Calculated properties

P4$_2$/nmc HfO$_2$(001)/P6$_3$mc CdSe(10$\bar{1}$0) / r²SCAN+rVV10 / work of separation (WoS) 0.50 J m⁻² / shortest interfacial contact distance 2.29 Å / interface dipole Δ 0.08 eV